Computed values

Compound	Symmetry	Case	Theory	Remark	Result	observed
LaZn2Sn2	I4/mmm	-	r²SCAN	-	minimum Zn–Zn interatomic distance 2.37 angstrom; Zn–Sn nearest-neighbor distance 2.78 angstrom; La–Zn nearest-neighbor distance 3.52 angstrom	-
Pd5Cu4	I4/mmm	-	PET-OMat-S (machine-learned potential)	-	polycrystalline shear modulus in the Voigt-Reuss-Hill approximation 48.70 GPa; polycrystalline Young's modulus (Hill) 132.3 GPa; single-crystal elastic constant C11 233.1 GPa; single-crystal elastic constant C12 94.82 GPa; single-crystal elastic constant C13 141.6 GPa; single-crystal elastic constant C33 180.7 GPa	-
FrFeCl3	C2/c	-	r2SCAN+U+rVV10	-	formation energy relative to the convex hull 0.0 meV atom⁻¹; calculated density 4.60 g/cc; formation energy with SOC -1.706 eV atom⁻¹	-
calcite-type FeBO3	R-3c	-	r2SCAN+U	-	phonon contribution to the Helmholtz free energy (T = 50 K) 100 meV atom⁻¹; phonon contribution to the Helmholtz free energy (T = 100 K) 100 meV atom⁻¹; phonon contribution to the Helmholtz free energy (T = 200 K) 95 meV atom⁻¹; phonon contribution to the Helmholtz free energy (T = 298 K) 85 meV atom⁻¹; phonon contribution to the Helmholtz free energy (T = 600 K) 23 meV atom⁻¹; phonon contribution to the Helmholtz free energy (T = 1000 K) -109 meV atom⁻¹	-
Ca(OH)Cl	P6_3mc	calcium interstitial (Ca_i), at the allowed chemical potentials that minimize its formation energy	r2SCAN with HSE06 band edges	further charges may be stable	formation energy with the Fermi level at midgap 2.28 eV	-
FrCsBr2Cl2	P-1	-	PET-MAD-S 1.6 (machine-learned potential)	-	aggregate shear-wave velocity V_S 1.443 km s⁻¹; Debye temperature from elastic constants 137.9 K	-
Pt(001) on WO3(001) (monoclinic tungsten trioxide structure)	-	-	r2SCAN+rVV10 with HSE06 band edges	-	Schottky barrier height for electrons 0.279 eV	-
Pd15PtCu4	P4/mmm	-	r²SCAN	-	Pd–Cu nearest-neighbor distance 2.71 angstrom; minimum Pd–Pd interatomic distance 2.71 angstrom; Pd–Pt nearest-neighbor distance 2.73 angstrom	-
film of α-V3S (110) on orthorhombic BaMgF4 (010)	-	-	r2SCAN+rVV10	-	minimum interfacial distance 2.07 angstrom; dipole-induced potential shift at the interface 0.785 eV	-
TaN	P-62m	-	r²SCAN	-	mean linear CTE at room temperature 4.1 ppm/°C; average linear CTE (300–1000 K) 5.2 ppm/°C; full-QHA average linear expansion coefficient α at room temperature 4.2 ppm/°C; thermodynamic Gruneisen parameter (300 K) 1.49; thermal pressure coefficient at room temperature 3.9 MPa/K; ΔV_ZP/V_static 0.51 % of volume	linear thermal expansion coefficient = 3.2 10⁻⁶/K (ε, hexagonal)
CsScS2	P6_3/mmc	-	HSE	without LO-TO splitting	highest phonon wavenumber at q = 0 (without LO–TO splitting) 369 1/cm	-
monoclinic HfO2	-	defect pair of an aluminum substitutional on hafnium and a lutetium substitutional on hafnium (Al_Hf–Lu_Hf)	r²SCAN	-	association energy (energy cost of separating the pair) for Al_Hf⁻ + Lu_Hf⁻ ⇌ (Al_Hf-Lu_Hf)²⁻ 0.00 eV	-
Sr5P8	C2/m	-	HSE	-	clamped-ion dielectric permittivity ε(∞) 7.46; real part of the refractive index 2.73; birefringence 0.019; sub-bandgap reflectance 0.215; α_el 54.3 Å³ per formula unit	-
Rb3BAs2	C2/c	at 4.5 GPa	GW (G₀W₀@PBEsol)	-	computed VBM–CBM gap 2.87 eV	-
Y2Ti2Ge2N	I4/mmm	-	r²SCAN	-	C_abs/V of a small sphere in water (400–700 nm) 16 μm²/μm³; C_abs/V of a small sphere in water (700–1350 nm) 5.6 μm²/μm³	-
GeV2O6	P-1	-	r2SCAN+U and HSE06	-	clamped-ion dielectric permittivity ε(∞) 5.14; ionic permittivity 22.5; real part of the refractive index 2.27; birefringence 0.562; sub-bandgap reflectance 0.150; α_el 12.9 Å³ per formula unit	-
RbHgIF2	P2_1/m	-	r²SCAN	-	non-SOC r2SCAN band gap 2.60 eV	-
AuMnO2	C2/m	-	r²SCAN	not the ground state	lowest zone-center optical phonon frequency (negative if imaginary) 101.3 1/cm	-
PdCrGeO6	P4_2nm	-	r²SCAN	-	largest on-site spin moment (sphere-integrated) 1.68 μ_B; ΔE (lowest non-altermagnetic order minus lowest altermagnetic order) -8.6 meV per magnetic atom	-
CsCa(N3)3·H2O	P-1	-	r²SCAN	-	Cs-projected mean phonon frequency 53 1/cm; Ca-projected mean phonon frequency 202 1/cm; O-projected mean phonon frequency 368 1/cm; N-projected mean phonon frequency 626 1/cm; H-projected mean phonon frequency 1678 1/cm	-
C24H21F2NO3	P1	-	r2SCAN+rVV10	-	single-crystal elastic constant C24 2.1 GPa; single-crystal elastic constant C25 -1.1 GPa; single-crystal elastic constant C26 -4.1 GPa; single-crystal elastic constant C34 1.6 GPa; single-crystal elastic constant C35 9.1 GPa; single-crystal elastic constant C36 0.1 GPa	-
Sc2Cu3Ga5	Cmc21	-	r²SCAN	-	average QTAIM atomic volume of Sc 11.5 Å3; average QTAIM atomic volume of Cu 15.8 Å3; average QTAIM atomic volume of Ga 17.1 Å3	-
ScNi2Al	Fm-3m	wavelength: 633, thickness: 10	PBEsol, from the optical spectrum	-	ω_p,intra 5.37 eV	-
Ba3Zn2In	P4/mmm	-	r²SCAN	-	per-atom electron population of the occupied In(5p) states 2.7; occupied In 5p band center relative to the Fermi level -0.97 eV	-
Sr2Ag3InSb4	P-4m2	-	r2SCAN+rVV10	-	imaginary part of the interband dielectric function at 0.5 eV 12; imaginary part of the interband dielectric function at 0.75 eV 6.9; imaginary part of the interband dielectric function at 1 eV 9.9; imaginary part of the interband dielectric function at 1.25 eV 8.0; imaginary part of the interband dielectric function at 1.5 eV 8.1; imaginary part of the interband dielectric function at 2 eV 13	-
RbTl2PaCl8	P2/m	-	r2SCAN+rVV10	-	electric field gradient V_zz at Pa 26.7 ×10²¹ V/m²; quadrupole asymmetry parameter for protactinium 0.45	-
TaVCrC2(11-20)	R3m	8.9 Å thin film	optPBE-vdW	doubtful: it includes the strain energy of another functional's geometry	surface formation energy 3.12 J m⁻²	-
Tl3PaPu2S6	C2/m	-	r2SCAN+rVV10	-	⟨q_Bader⟩(Tl) 0.58 e; ⟨q_Bader⟩(Pa) 2.16 e; ⟨q_Bader⟩(Pu) 1.69 e; ⟨q_Bader⟩(S) -1.22 e	-
Cu2Ta3S6	Cmc2_1	-	r²SCAN	-	average QTAIM atomic volume of Cu 13.4 Å3; average QTAIM atomic volume of Ta 13.2 Å3; average QTAIM atomic volume of S 20.7 Å3	-
NaHoWO4(SeO4)	I-4	-	r²SCAN	-	energy offset of the second conduction band from the first 0.09 eV; effective mass (holes) 6.2 m_e; density-of-states mass m_d* for holes 19 m_e; hole effective density of states (Nv) at room temperature 2e+21 cm^-3	-
BeCd3Se2Te2	Fmm2	-	HSE	-	computed VBM–CBM gap 1.72 eV	-
CdI2-type NiO2	-	lithium interstitial (Li_i), assuming phase equilibrium with the bulk decomposition products	r2SCAN+rVV10 with HSE06 band edges	-	ΔE_f(q = +1) with the Fermi energy at the VBM -1.44 eV; ΔE_f(q = 0) with the Fermi energy at the VBM 0.96 eV	-